Computed values

DFT (r2SCAN) gives BeZn3S2Se2 (Cmm2) a unit cell volume of 314.8 Å³ and a number of atoms in the cell of 16.